Simulation summary

## orthorhombic NiCoGe₂ (space group Pmc2₁, #26)
r²SCAN results
cell volume V (Z = 2): 104.7 Å³

## tetragonal Sn₂RuNiLa (space group I4̄m2, #119)
TM results
volume of the unit cell: 211.0 Å³
number of formula units Z: 2
volume per atom: 21.10 Å³

## trigonal BiAuSe₂ (space group P3m1, #156)
revPBE+D3(BJ) results
conventional cell volume: 109.9 Å³
number of formula units Z: 1

## monoclinic CrMo₂Nb₃C₅N (space group Cm, #8)
PET-OMat-S (machine-learned potential) results
remark: not the ground state
volume of the unit cell (24 atoms): 259.9 Å³

## hexagonal BiCaK (space group P6̄2m, #189)
r²SCAN results
conventional cell volume (9 atoms): 337.7 Å³

## tetragonal Hf₃Ge₂ (space group P4/mbm, #127)
r²SCAN results
volume of the conventional unit cell: 186.6 Å³
number of formula units Z: 2

## Na2HgSiS4 (space group I-42m)
MS2 results
unit cell volume (16 atoms): 385.8 Å³
volume per atom: 24.11 Å³

## orthorhombic BaTe₃ (space group Cmcm, #63)
PET-OMAD-S (machine-learned potential) results
remark: doubtful: it relaxed to a cell whose proportions differ from the given one's by over 8%
cell volume V: 594.2 Å³
number of atoms in the cell: 16

## InCuO (space group Cmme)
MACE-MPA-0 (machine-learned potential) results
unit-cell volume (Z = 4): 212.0 Å³
volume per atom: 17.67 Å³

## delta-TiU₂
HSE06 results
volume of the unit cell: 53.63 Å³
number of atoms in the cell: 3

## Mg3La3Pt2Li (space group P-62m)
r²SCAN results
unit cell volume (9 atoms): 220.4 Å³

## Ag2ZnSiS4 (space group Pc)
r2SCAN+D3(BJ) results
volume of the unit cell: 327.5 Å³
number of atoms in the cell: 16
volume per atom: 20.47 Å³

## L12-ordered Pt₃Co
PBE results
volume of the conventional unit cell: 58.68 Å³
number of atoms in the cell: 4

## tetragonal GaIrZr₄ (space group I422, #97)
r²SCAN results
unit-cell volume: 240.6 Å³
number of formula units Z: 2

## K2SeS4 (space group P41212)
r²SCAN results
unit cell volume (28 atoms): 854.6 Å³
volume per atom: 30.52 Å³

## L12 PtNi3 (space group Pm-3m)
TM results
unit cell volume (4 atoms): 46.86 Å³

## rhombohedral Re₃B (space group R3̄c, #167)
r²SCAN results
cell volume (hexagonal axes, Z = 6): 307.7 Å³
volume per atom: 12.82 Å³

## W3Cr (space group Fm-3m)
r²SCAN results
cell volume: 238.2 Å³
number of formula units Z: 4

## orthorhombic Cu₅Ag (space group Amm2, #38)
r²SCAN results
volume of the unit cell: 150.1 Å³
number of formula units Z: 2

## rhombohedral Pd₈PtLi₃ (space group R3̄m, #166)
PET-OMAD-S (machine-learned potential) results
unit cell volume (hexagonal axes, 36 atoms): 594.1 Å³

## orthorhombic Cu₂SbSn (space group Cmmm, #65)
r²SCAN results
cell volume (Z = 2): 150.6 Å³

## triclinic VBiS₂ (space group P1̄, #2)
r²SCAN results
unit cell volume: 174.5 Å³
number of atoms in the cell: 8

## monoclinic Al₂In₄As₅N (space group Cm, #8)
PET-MAD-S 1.6 (machine-learned potential) results
volume of the unit cell: 572.7 Å³
number of formula units Z: 2

## trigonal GeC₅ (space group P3m1, #156)
optB88-vdW results
cell volume V: 47.43 Å³
number of formula units Z: 1